Computed values

VWRu2Ni4Si10 in C2, No. 5 / r²SCAN / volume of the conventional unit cell (36 atoms): 503.1 Å³
CaZn5Te6 in P-31m, No. 162 / HSE12 / volume of the unit cell (Z = 1): 302.7 Å³ / volume per atom: 25.22 Å³
Ni4Co2AuIn3 in Pm, No. 6 / SevenNet-l3i5 (machine-learned potential) / volume of the conventional unit cell (10 atoms): 158.3 Å³
orthorhombic perovskite yttrium orthoscandate / GGA-PBEsol / unit cell volume (Z = 4): 241.1 Å³
TaTiC2 in Pmmn, No. 59 / r²SCAN / unit-cell volume (8 atoms): 85.20 Å³
CaCoGe in P4/nmm, No. 129 / r²SCAN / cell volume (6 atoms): 114.5 Å³
SrCaHf2O6 in I-42m / SevenNet-l3i5 (machine-learned potential) / volume of the conventional unit cell: 270.3 Å³ / number of formula units Z: 2 / volume per atom: 13.51 Å³
FeSi-type PdGa / B3LYP / volume of the unit cell (Z = 4): 126.5 Å³ / volume per atom: 15.81 Å³
Ru2IrNiAl4 in Pmm2, No. 25 / r²SCAN / unit cell volume (Z = 1): 103.7 Å³
HfZr2Se6 in R-3, No. 148 / PET-MAD-S 1.6+D3(BJ) (machine-learned potential) / conventional cell volume (hexagonal axes, 27 atoms): 681.6 Å³ / volume per atom: 25.24 Å³
BeMg3Te4 in P-43m, No. 215 / HSE / conventional cell volume (Z = 1): 244.4 Å³ / volume per atom: 30.55 Å³
CaHfN2 in R-3m, No. 166 / r²SCAN / volume of the conventional unit cell (hexagonal axes, Z = 3): 155.9 Å³ / volume per atom: 12.99 Å³
C20H30N2O6P2 in P-1 / r2SCAN+rVV10 / volume of the unit cell (Z = 1): 539.4 Å³
Bi4Sc3InO16 in P2, No. 3 / r²SCAN / unit cell volume: 305.5 Å³ / number of formula units Z: 1
ordered SbTeSe0.5S0.5 in P-1, No. 2 / HSE (remark: doubtful: the cells may differ in a second way, such as a distortion that only some of them made, so their differences needn't come from the stated change) / unit cell volume (12 atoms): 389.0 Å³
Ag2CuReO4Te in P212121 / r²SCAN / unit cell volume: 760.3 Å³ / number of atoms in the cell: 36